Calculated properties

PdRh2V in #123 by PBEsol -> lowest zone-center optical phonon frequency (negative if imaginary) 72.88 cm^-1, phonon contribution to the basal-plane electrical resistivity at room temperature 22.95 μΩ·cm, c-axis resistivity due to electron-phonon scattering at room temperature 25.21 μΩ·cm, electron-phonon coupling strength λ 0.456, electron mean free path λ (300 K) 4.418 nm